DFT results

| Formula | Space group | Case | Method | Change of net moment [μB] |
|---|---|---|---|---|
| ordered Mg0.25Cd0.75Te | I-42m | V_Mg (q = 0), Mg-rich | r2SCAN+rVV10 | 0.0 |
| VO2 | P4/ncc | neutral V vacancy, V-rich | r2SCAN+U | 3 |